Simulation summary

orthorhombic Mo₄RuAl₆B₄ (Immm, No. 71) by r2SCAN => density 6.37 g/cm³, energy above competing phases 5 meV/atom, cohesive energy 5.54 eV/atom, states at Fermi level 0.19 per eV per atom
hexagonal Zn₃STe₂ (P6₃mc, No. 186) by PBEsol => elastic Debye temperature 246.4 K
tetragonal Gd₂MoO₆ (I4̄2m, No. 121) by r2SCAN => electron mass (in the ab plane) 2.4 m_e
hexagonal Zr₅GaSn₃ (P6₃/mcm, No. 193) by r2SCAN => absorption of a small sphere in water (400 to 700 nm) 14 μm²/μm³, absorption of a small sphere in water (700 to 1350 nm) 5.3 μm²/μm³
double perovskite Sr₂NiWO₆ (I4/m, No. 87) by r2SCANh => formation energy -2.69 eV per atom
MgPt9Al2 (P4/mmm), neutral Pt vacancy (site 1 of 4), 48-atom cell, from the pure elements by r2SCAN+SOC (remark: doubtful: it includes the strain energy of another functional's geometry) => formation energy 1.89 eV
monoclinic ordered WSe₀.₅S₁.₅ (Pm, No. 6), F(S) center, site 1b at -0.0 0.5 0.75 by r2SCAN+rVV10 with HSE06 band edges => zero phonon line (hole capture at charge 0) 0.80 eV, relaxation energy (hole capture at charge 0) 0.42 eV, mean phonon energy (hole capture at charge 0) 21 meV, lower bound on the Huang Rhys factor (hole capture at charge 0) 19.7, classical barrier to nonradiative capture (hole capture at charge 0) 0.09 eV, emission peak if radiative (hole capture at charge 0) 0.38 eV
rhombohedral Ga₂B₃NP₄ (R3m, No. 160) by MACE-MPA-0 (machine-learned potential) (remark: doubtful: it relaxed to a cell whose proportions differ from the given one's by over 8%) => volume 13.1 Å³ per atom
hexagonal MoSeS (P6̄m2, No. 187), electron trapped by its own lattice distortion by r2SCAN+rVV10 (remark: no self-trapped carrier was found) => trapping energy 0.00 eV
triclinic C₄H₁₄F₄N₂O₂V (P1̄, No. 2) by r2SCAN+rVV10 => distance to the next valence band of its spin 0.00 eV
monoclinic Cr₃Ga₄ (C2/m, No. 12) by r2SCAN => elastic constant (C11) 154 GPa, elastic constant (C12) 33.5 GPa, elastic constant (C13) 42.1 GPa, elastic constant (C22) 139 GPa, elastic constant (C23) 46.7 GPa, elastic constant (C33) 139 GPa
Bi₂Te₃(0001) [R3̄m] covered by SrSn₂As₂(0001) [R3̄m] by r2SCAN+rVV10 => shortest distance across 3.48 Å
BaGaSb (P3m1) by r2SCAN+rVV10 => highest phonon frequency 174 cm-1, highest longitudinal phonon frequency at gamma 174 cm-1, mean phonon frequency 106 cm-1, Debye temperature of the mean phonon frequency 203 K, widest phonon gap 23 cm-1, zero point energy 19.7 meV/atom
trigonal Ti₃VSn₂N₂ (P3m1, No. 156) by r2SCAN => mean Bader charge (Ti) 1.44 e, mean Bader charge (V) 1.17 e, mean Bader charge (Sn) -0.84 e, mean Bader charge (N) -1.90 e
orthorhombic MnSiN₂ (Pna2₁, No. 33) by r2SCAN => switching barrier upper bound 333 meV/atom, ideal switching field upper bound 64.5 MV/cm, non-polar reference's energy above the crystal 333 meV/atom
orthorhombic ordered LaGe₀.₅Si₁.₅ (Pmm2, No. 25) by r2SCAN => resistivity times mean free path along worst axis 21.0 ×10⁻¹⁶ Ω m²
trigonal Li₂SnF₆ (P3̄1m, No. 162) by r2SCAN => theoretical band gap 6.32 eV
Im-3m Nb(110) on Fm-3m CdF2(110), fit 2 by r2SCAN+rVV10 with HSE06 band edges (remark: this method failed a lab check: a barrier's change between two metals on one substrate) => electron barrier -0.00131 eV, hole barrier 5.23 eV
V2Re (I4/mmm) by r2SCAN => interband ε2 (3 eV) 23, interband ε2 (5 eV) 15
Al4SiO8 (C2/m), Co on Al's site, site 4i at 0.24 0 0.64 by r2SCAN with HSE06 band edges => emission width at 300 K (electron capture at charge +1) 0.65 eV
tetragonal SrAg₂BiSb (P4/nmm, No. 129) by r2SCAN+rVV10 => interband ε2 (0.5 eV) 12, interband ε2 (0.75 eV) 25, interband ε2 (1 eV) 13, interband ε2 (1.25 eV) 7.4, interband ε2 (1.5 eV) 6.0, interband ε2 (2 eV) 13
C28H34CdN6O10 (P-1) by r2SCAN+rVV10 => hole mass (at 5° from [101]) 7.6 m_e, hole mass (at 13° from the normal to the ac plane) 21 m_e
tetragonal ordered Mn₂CoGe₀.₅Si₀.₅ (P4̄m2, No. 115) by r2SCAN => mean Bader charge (Mn) 0.39 e, mean Bader charge (Co) -0.37 e, mean Bader charge (Ge) -0.47 e, mean Bader charge (Si) -0.35 e
C7H3Br2N (C2/m) by r2SCAN+rVV10 => mean Bader charge (C) 0.14 e, mean Bader charge (H) 0.11 e, mean Bader charge (N) -1.25 e, mean Bader charge (Br) -0.04 e